Rb₃MnH₆ (space group Fm-3m) by r²SCAN → net magnetic moment 0.2 μB/atom
SrAuBi2 (space group Cmcm) by r2SCAN+rVV10 → states at the Fermi level per eV per atom of its element (Sr 4d) 0.21, states at the Fermi level per eV per atom of its element (Au 5d) 0.067, states at the Fermi level per eV per atom of its element (Bi 6s) 0.033, states at the Fermi level per eV per atom of its element (Bi 6p) 0.36
TiTaCo$_2$ (space group Fm$\bar{3}$m, No. 225) by r²SCAN → interband ε2 (3 eV) 23, interband ε2 (5 eV) 13
MgPt$_3$(SO$_4$)$_6$ (space group R3, No. 146), at 300 K by r²SCAN → isochoric heat capacity 2.06 MJ/(m³ K)
Al$_4$TiO$_8$ (space group C2/m, No. 12), substitutional Cl on the O site, site 4i at 0.44 0 0.08 by r2SCAN with HSE06 band edges (remark: further charges may be stable) → unpaired electrons (charge +1) 0.00, unpaired electrons (charge 0) 1
AgTaO3 (space group R-3c), (10-11) surface by r2SCAN+rVV10 (remark: may be polar) → surface energy 1.7 J/m2
In2SnTe4 (space group I-4) by r2SCAN+rVV10 (remark: elastically unstable) → elastic constant (C11) 57.0 GPa, elastic constant (C12) 18.7 GPa, elastic constant (C13) 15.7 GPa, elastic constant (C33) 14.7 GPa, elastic constant (C44) 10.3 GPa, elastic constant (C66) -6.2 GPa
LaCuZnAl2 (space group Imm2) by r²SCAN → quadrupole coupling size (Cu) 4.94 MHz, highest NQR line (Cu) 2.53 MHz, field gradient Vzz (Zn) -2.76 ×10²¹ V/m², field gradient's asymmetry (Zn) 0.52, quadrupole coupling size (Zn) 8.14 MHz, highest NQR line (Zn) 2.33 MHz
TiNbAl$_6$ (space group P4/mmm, No. 123) by r²SCAN → formation energy -0.5 eV/atom
HgAs (space group R-3m) by r2SCAN+rVV10 → mean electron effective mass 0.19 m_e
NiPd2Cu (space group R-3m) by r²SCAN → formation energy 0.0 eV/atom
Gd$_3$MgAlS$_7$ (space group P6$_3$, No. 173) by r²SCAN → gap slope with pressure 19.0 meV/GPa, calculated gap slope with log volume -1.18 eV, calculated least direct gap slope with log volume -1.91 eV, log moment slope with log volume 0.01, hydrostatic bulk modulus 62.0 GPa
K2NiF4-type Ba$_2$ZrS$_4$, neutral missing S atom, site 4e at 0 0 0.16, S-rich by r2SCAN+rVV10 → formation energy 1.5 eV
LiNbO2 (space group P63/mmc), electrons by HSE06+SOC → Seebeck coefficient at 900 K (doping 1e+18 per cm³) -843 μV/K, Seebeck coefficient at 900 K (doping 1e+19 per cm³) -645 μV/K, Seebeck coefficient at 900 K (doping 1e+20 per cm³) -448 μV/K, Seebeck coefficient at 900 K (doping 1e+21 per cm³) -255 μV/K
monoclinic CrCl$_3$ by HSEsol → formation energy -1.5 eV/atom; vs experimental value: formation enthalpy -570.3 kJ/mol (monoclinic, 298 K)
cubic TiS2 (space group Fd-3m) by CHGNet 0.3.0 (machine-learned potential) → lowest optical phonon at the zone centre (negative if imaginary) 89.99 cm⁻¹
Mo(110) [Im$\bar{3}$m]/ScPd$_3$(110) [Pm$\bar{3}$m] interface by r2SCAN+rVV10 → work of separation 4.04 J/m², shortest distance across 2.56 Å, contact potential 0.0327 eV
KPaAs$_2$ (space group R$\bar{3}$m, No. 166) by r2SCAN+rVV10 → mean on site force constant (K) 33 N/m, mean on site force constant (Pa) 195 N/m, mean on site force constant (As) 101 N/m
CdAs$_2$O$_6$(10$\bar{1}$0) [P$\bar{3}$1m]/SrIn$_2$P$_2$(0001) [P6$_3$/mmc] junction by r2SCAN+rVV10 with HSE06 band edges → valence offset (film less substrate) -3.19 eV, conduction offset (film less substrate) 0.03 eV
In$_2$SnBi$_2$ (space group C2/m, No. 12) by GGA-PBEsol → calculated band gap 0.0 eV
α-quartz GeO$_2$, missing O atom adjacent to substitutional N on the O site by PBE0 (remark: N_O–v_O(0) has rearranged away from the named sites; N_O–v_O(-1) has rearranged away from the named sites) → transition level above valence band (0/-1) 4.49 eV
K$_3$Re$_2$NCl$_{10}$ (space group I4/mmm, No. 139) by r2SCAN+rVV10 → mean Bader charge (K) 0.89 e, mean Bader charge (Re) 2.04 e, mean Bader charge (N) -0.89 e, mean Bader charge (Cl) -0.59 e
YTiPt$_6$ (space group P4/mmm, No. 123) by r²SCAN → bulk modulus 216 GPa
Sr$_7$ZrSi$_6$O$_{21}$ (space group R$\bar{3}$, No. 148) by r²SCAN → hydrostatic bulk modulus 88.3 GPa